Calculated properties

Formula, Space group, Functional, Remark, Result
cubic ordered MnTe0.75Se0.25, "Pm-3m, #221", DFT-PBE, not the ground state, unit-cell volume 181.3 Å³; number of atoms in the cell 8
orthorhombic O5TiW, "Pmn21, #31", DFT-r2SCAN, -, volume of the unit cell 184.2 Å³; number of atoms in the cell 14
tetragonal O3PbTi, "P4mm, #99", DFT-HSE06, -, cell volume V 67.51 Å³; number of atoms in the cell 5
rock-salt SSc, -, SevenNet-0 (machine-learned potential), -, cell volume (8 atoms) 142.5 Å³; volume per atom 17.81 Å³
hexagonal P2RhZr6, "P-62m, #189", DFT-r2SCAN, -, volume of the conventional unit cell (Z = 1) 172.3 Å³
monoclinic Nb6W, "C2/m, #12", DFT-PBEsol, -, cell volume (Z = 2) 239.9 Å³
Mg2PtPd3, Cmmm, r2SCAN+SOC, -, unit cell volume 185.0 Å³; number of atoms in the cell 12; volume per atom 15.41 Å³
Mg2ScPd, F-43m, DFT-r2SCAN, -, unit-cell volume 300.6 Å³; number of formula units Z 4
tetragonal IMgS2Sc, "I-4m2, #119", PET-MAD-S 1.6+D3(BJ) (machine-learned potential), -, cell volume V 263.8 Å³; number of atoms in the cell 10
tetragonal CdCoS2, "P-4m2, #115", DFT (LDA), not the ground state; doubtful: it relaxed to a cell whose proportions differ from the given one's by over 8%, unit cell volume 75.39 Å³; number of formula units Z 1
rhombohedral Ca2Cu15Li2, "R-3m, #166", DFT-r2SCAN, -, "volume of the unit cell (hexagonal axes, Z = 3) 781.5 Å³"
Sr2YZn4Si4, Immm, DFT-r2SCAN, -, conventional cell volume 444.6 Å³; number of atoms in the cell 22; volume per atom 20.21 Å³
orthorhombic Pt3S4Tl2, "Immm, #71", r2SCAN+rVV10, -, unit cell volume 370.6 Å³; number of atoms in the cell 18; volume per atom 20.59 Å³
ScGa2AlO6, C2/m, DFT-HSE06, -, unit-cell volume (Z = 2) 203.0 Å³
monoclinic La4O9Y2, "C2/m, #12", DFT-r2SCAN, -, cell volume V (30 atoms) 464.1 Å³
rhombohedral NbS2, "R-3m, #166", GFN1-xTB (tight binding), -, unit-cell volume (hexagonal axes) 144.4 Å³; number of formula units Z 3
tetragonal Cd2RuTi3, "P4/mmm, #123", r2SCAN+D3(BJ), -, conventional cell volume 101.6 Å³; number of formula units Z 1
monoclinic Mo4Nb3Ta4, "C2/m, #12", DFT-r2SCAN, -, unit cell volume 375.1 Å³; number of atoms in the cell 22
monoclinic GeMn16Sn, "C2/m, #12", DFT-r2SCAN, -, unit cell volume 403.4 Å³; number of formula units Z 2
monoclinic C14H19BrO4, "P21, #4", r2SCAN+rVV10, -, cell volume V 646.8 Å³; number of formula units Z 2; volume per atom 8.510 Å³
orthorhombic BaCaSr4, "Amm2, #38", optB88-vdW, -, unit cell volume (Z = 2) 641.8 Å³
monoclinic C2HgN2S2, "C2/m, #12", r2SCAN+D4, -, unit-cell volume 272.3 Å³; number of formula units Z 2; volume per atom 19.45 Å³
trigonal Al6Nb4RhRu, "P-3m1, #164", MS1, -, cell volume (Z = 1) 184.8 Å³; volume per atom 15.40 Å³
HfMoGa, Imma, DFT-r2SCAN, -, cell volume V (Z = 4) 206.9 Å³
tetragonal ordered CdSe0.5S0.5, "I-42d, #122", DFT-HSE06, -, unit cell volume (16 atoms) 434.1 Å³
Co3Ga, Fm-3m, DFT-r2SCAN, -, cell volume V 182.6 Å³; number of formula units Z 4
Na2SrSbF, P4/mmm, DFT-r2SCAN, -, conventional cell volume 116.6 Å³; number of formula units Z 1
cubic Cr2Te4Zn, "Fd-3m, #227", DFT-r2SCAN, -, volume of the unit cell (56 atoms) 1484 Å³; volume per atom 26.50 Å³
hexagonal NbSe4V, "P-6m2, #187", rev-vdW-DF2, -, unit cell volume 123.2 Å³; number of atoms in the cell 6
trigonal Cu8In3Sn, "P3m1, #156", DFT-r2SCAN, -, unit-cell volume 178.2 Å³; number of formula units Z 1; volume per atom 14.85 Å³
B2 AgGd, "Pm-3m, #221", LAK, -, unit cell volume 52.29 Å³; number of formula units Z 1; volume per atom 26.15 Å³
orthorhombic Cd7SeTe7Zn, "Pmm2, #25", Stillinger-Weber (force field), -, cell volume (16 atoms) 518.0 Å³